O$_2$Pr$_2$S [#164] was studied in DFT (r2SCAN) (remark: 4f moments left out), where its net magnetic moment equals 0.00 μB per formula unit.

Within r²SCAN+rVV10, AgAsInO$_5$ [#11] is found to have a net magnetic moment of 0.00 μB per formula unit.

Li3Mg2Hg2 [R-3m] was studied in DFT (r2SCAN), where its net magnetic moment equals 0.00 μB per formula unit.

Within DFT (r2SCAN), Ni3AlSn [P4/nmm] is found to have a net magnetic moment of 0.00 μB per formula unit.

Within DFT (r2SCAN), Ba$_8$N$_8$O$_{16}$Ta$_7$W [#99] is found to have a net magnetic moment of 0.00 μB per formula unit.

CrReO4 [C2/m] was studied in r²SCAN+rVV10, where its net magnetic moment equals 0.00 μB per formula unit.

Be$_2$GeLa$_2$Si [#186] was studied in DFT-PBEsol, where its net magnetic moment equals 0.00 μB per formula unit.

Ca$_2$HfO$_6$Ru [#12] was studied in DFT-PBEsol (remark: another spin order may be lower), where its net magnetic moment equals 2.0 μB per formula unit.